First-principles data

1. HfNi3 (space group Pm-3m, #221): r2SCAN ρ 11.67 g/cm³, decomposition energy (negative if stable) 34 meV per atom, atomisation energy per atom 5.55 eV per atom, DOS(EF) 0.15 per eV per atom
2. RbOH·4H2O (space group Imm2, #44): r2SCAN+rVV10 ρ 2.03 g/cm³, decomposition energy (negative if stable) 4 meV per atom, atomisation energy per atom 3.58 eV per atom
3. Cr3TeBr6Cl (space group P3m1): r2SCAN+rVV10 ρ 4.64 g/cm³, atomisation energy per atom 3.21 eV per atom
4. Na2S (space group P63/mmc, #194): r2SCAN ρ 2.15 g/cm³, decomposition energy (negative if stable) 97 meV per atom, atomisation energy per atom 2.88 eV per atom; vs lab value: Na2S (Fm-3m): cohesive energy 2.94 eV per atom (heats of formation); Na2S (fluorite, Fm-3m): density 1.86 g/cm³ (pycnometric)
5. K4Cu5O10 (space group Fmmm, #69): r2SCAN ρ 3.57 g/cm³, decomposition energy (negative if stable) 40 meV per atom, atomisation energy per atom 3.72 eV per atom, DOS(EF) 0.41 per eV per atom
6. CsPCl6 (space group C2/c, #15): r2SCAN+rVV10 ρ 2.96 g/cm³, decomposition energy (negative if stable) -20 meV per atom, atomisation energy per atom 2.75 eV per atom
7. CrMnGaC (space group R3m, #160): PBE ρ 6.99 g/cm³, decomposition energy (negative if stable) 20 meV per atom, DOS(EF) 0.46 per eV per atom
8. La2Os2I (space group P-3m1): r2SCAN+rVV10 ρ 8.64 g/cm³, decomposition energy (negative if stable) 112 meV per atom, atomisation energy per atom 5.97 eV per atom, DOS(EF) 0.62 per eV per atom
9. NbOTe (space group Pmmn): r2SCAN+rVV10 ρ 6.25 g/cm³, decomposition energy (negative if stable) 260 meV per atom, atomisation energy per atom 5.47 eV per atom, DOS(EF) 0.37 per eV per atom
10. CuNpF6 (space group I4/m, #87): r2SCAN ρ 4.90 g/cm³, atomisation energy per atom 4.82 eV per atom
11. Ge3Te2Se (space group P3m1, #156): r2SCAN+D4 ρ 5.79 g/cm³
12. Ca2TaVO6 (space group P21/m, #11): r2SCAN+U ρ 5.79 g/cm³, decomposition energy (negative if stable) 14 meV per atom
13. Cs4(N3)3Br (space group Im-3): r2SCAN ρ 3.60 g/cm³, decomposition energy (negative if stable) 5 meV per atom, atomisation energy per atom 3.82 eV per atom
14. Na4Bi2HgO8 (space group P2, #3): r2SCAN ρ 6.53 g/cm³, decomposition energy (negative if stable) 30 meV per atom, atomisation energy per atom 3.40 eV per atom
15. Sc2TiO5 (space group C2/m, #12): r2SCAN ρ 4.01 g/cm³, atomisation energy per atom 6.98 eV per atom
16. K2S2O5 (space group P21/m, #11): r2SCAN+rVV10 ρ 2.43 g/cm³, decomposition energy (negative if stable) 113 meV per atom, atomisation energy per atom 4.20 eV per atom; vs lab value: density 2.34 g/cm³ (K0_1 type)
17. PbSb2O4 (space group C2/m): r2SCAN+rVV10 ρ 7.03 g/cm³, decomposition energy (negative if stable) 6 meV per atom, atomisation energy per atom 4.27 eV per atom
18. LaRu2P2 (space group I4/mmm, #139): r2SCAN ρ 7.53 g/cm³, decomposition energy (negative if stable) -90 meV per atom, atomisation energy per atom 5.81 eV per atom, DOS(EF) 0.54 per eV per atom
19. B3P2N (space group Imm2): PBEsol ρ 3.152 g/cm³, average nearest-neighbor distance 1.715 Å, cell parameter a 2.992 Å, b-axis lattice constant 9.012 Å, unit-cell parameter c 4.234 Å, average bond length from P to its 4 closest atoms 1.942 Å
20. Mg2ScO2(BO3) (space group Pm): r2SCAN ρ 3.38 g/cm³, decomposition energy (negative if stable) 30 meV per atom, atomisation energy per atom 6.23 eV per atom
21. TiMn (space group Pm-3m, #221): r2SCAN ρ 6.14 g/cm³, atomisation energy per atom 4.08 eV per atom, DOS(EF) 0.868 per eV per atom
22. KAlAsH (space group P3m1): r2SCAN ρ 2.75 g/cm³, decomposition energy (negative if stable) -58 meV per atom, atomisation energy per atom 3.01 eV per atom
23. NiMnO3 (space group P21/m, #11): r2SCAN+rVV10 ρ 5.27 g/cm³, atomisation energy per atom 5.04 eV per atom
24. Ta2VCN2 (space group P3m1, #156): PBEsol ρ 12.36 g/cm³, average nearest-neighbor distance 2.156 Å, cell parameter a 2.902 Å, unit-cell parameter c 8.342 Å, mean V-site bond distance (CN = 6) 2.123 Å
25. Li2WO4 (space group I-42d, #122): r2SCAN ρ 4.95 g/cm³, decomposition energy (negative if stable) 18 meV per atom, atomisation energy per atom 5.62 eV per atom
26. NaCl-type CuBr: r2SCAN ρ 6.21 g/cm³, decomposition energy (negative if stable) 199 meV per atom, atomisation energy per atom 2.79 eV per atom; vs lab value: CuBr (F-43m): density 5.05 g/cm³, cohesive energy 2.9 eV per atom
27. CrWI2Cl4 (space group P-1, #2): r2SCAN ρ 4.20 g/cm³, decomposition energy (negative if stable) 92 meV per atom, atomisation energy per atom 3.31 eV per atom
28. SrGeSe2 (space group P21/c, #14): r2SCAN+rVV10 ρ 4.81 g/cm³, decomposition energy (negative if stable) 48 meV per atom, atomisation energy per atom 4.14 eV per atom
29. Ti2Fe2GeSi (space group Pmc21): r2SCAN ρ 6.16 g/cm³, decomposition energy (negative if stable) 8 meV per atom, atomisation energy per atom 5.12 eV per atom, DOS(EF) 0.25 per eV per atom
30. ordered Cs0.5K0.5TaO3 (space group C2/m, #12): r2SCAN ρ 6.26 g/cm³, atomisation energy per atom 6.31 eV per atom
31. ScSBr (space group Pmmn, #59): rev-vdW-DF2 ρ 3.44 g/cm³
32. TiPd2Cd (space group Fm-3m, #225): r2SCAN ρ 9.59 g/cm³, atomisation energy per atom 3.97 eV per atom, DOS(EF) 0.73 per eV per atom